DFT results

## ThSi [Pnma]
DFT-r2SCAN results
density of states at the Fermi level: 0.55 per eV per atom

## ordered Sn$_{0.8}$Ge$_{0.2}$Te [I4]
DFT (LDA) results
conduction-band effective mass: 0.17 m_0